Task: estimate the DFT-PBEsol result for LiAu3MnBe3 [R3, #146].
Answer: cell volume (hexagonal axes, Z = 3) 308.3 Å³

Q: What does DFT-r2SCAN give for C40 CrSi2 [P6222, #180]?
A: The unit-cell volume is 104.3 Å³ and the number of formula units Z is 3.

Q: What does PET-OMat-S (machine-learned potential) give for TlLiNa2Cl6 [Fm-3m, #225]?
A: The cell volume V is 1069 Å³ and the number of formula units Z is 4.

Q: What does DFT-r2SCAN give for NaKO [Cm, #8]?
A: The unit cell volume (Z = 8) is 410.2 Å³ and the volume per atom is 17.09 Å³.

Q: What does PET-OMAD-S (machine-learned potential) give for face-centered cubic Al?
A: The volume of the conventional unit cell (4 atoms) is 64.72 Å³.

Task: estimate the DFT-PBEsol result for Co4AlTi [F-43m, #216].
Answer: volume of the conventional unit cell (24 atoms) 277.8 Å³ and volume per atom 11.57 Å³

Task: estimate the BEEF-vdW result for Ti3V [Cmcm].
Answer: volume of the conventional unit cell (Z = 4) 260.8 Å³

Task: estimate the r²SCAN+U+rVV10 result for CoWO7Se [Pmmn, #59].
Answer: volume of the conventional unit cell (40 atoms) 514.4 Å³

Q: What does DFT-HSE06 give for Ni2RhTi3 [P4/mmm, #123]?
A: The conventional cell volume (Z = 1) is 83.15 Å³.

Q: What does MACE-MPA-0 (machine-learned potential) give for SnZrHfO6 [P3m1, #156]?
A: The conventional cell volume is 100.4 Å³, the number of atoms in the cell is 9 and the volume per atom is 11.16 Å³.

Q: What does MACE-MPA-0 (machine-learned potential) give for BAl4N2P3 [I-4m2]?
A: The conventional cell volume is 284.4 Å³, the number of formula units Z is 2 and the volume per atom is 14.22 Å³.

Task: estimate the optB88-vdW result for CuSbPBr [P3m1].
Answer: unit-cell volume (4 atoms) 92.11 Å³

Task: estimate the N12 result for Co2Zr2TiHfSi4 [C222, #21].
Answer: unit cell volume 309.5 Å³ and number of formula units Z 2

Q: What does MACE-MPA-0 (machine-learned potential) give for GaLi2BSe4 [I-4, #82]?
A: The volume of the unit cell is 340.5 Å³ and the number of formula units Z is 2.

Q: What does SevenNet-0 (machine-learned potential) give for VNbO4 [Cmm2]?
A: The cell volume V is 140.7 Å³ and the number of atoms in the cell is 12.

Task: estimate the DFT-r2SCAN result for AlMn6YGe5 [P-6m2, #187].
Answer: unit cell volume 197.5 Å³, number of formula units Z 1 and volume per atom 15.19 Å³

Q: What does r²SCAN+rVV10 give for MgSnP2 [I-42d]?
A: The unit cell volume (16 atoms) is 396.8 Å³ and the volume per atom is 24.80 Å³.

Q: What does SevenNet-0 (machine-learned potential) give for PdCrOSe [Pm, #6] (remark: doubtful: it relaxed to a cell whose proportions differ from the given one's by over 8%)?
A: The cell volume is 62.62 Å³ and the number of atoms in the cell is 4.

Q: What does DFT-r2SCAN give for La8PdIn2 [Immm]?
A: The unit cell volume (22 atoms) is 705.1 Å³ and the volume per atom is 32.05 Å³.

Q: What does DFT-HSE06 give for Sn5GeSi4C2 [Cm]?
A: The cell volume V is 518.4 Å³, the number of formula units Z is 2 and the volume per atom is 21.60 Å³.

Q: What does PBE0 give for CaSi2B2O8 [Pnma]?
A: The unit cell volume (Z = 4) is 548.1 Å³ and the volume per atom is 10.54 Å³.

Task: estimate the DFT-r2SCAN result for Ag2Mo3Si5 [P4/nmm, #129].
Answer: volume of the unit cell 1144 Å³, number of atoms in the cell 80 and volume per atom 14.30 Å³

Task: estimate the DFT (LDA) result for TiZrGe2O8 [Immm, #71].
Answer: unit cell volume (24 atoms) 246.7 Å³ and volume per atom 10.28 Å³

Task: estimate the MACE-MPA-0 (machine-learned potential) result for Ca4SrBaP4 [C2/m, #12].
Answer: volume of the unit cell (20 atoms) 589.9 Å³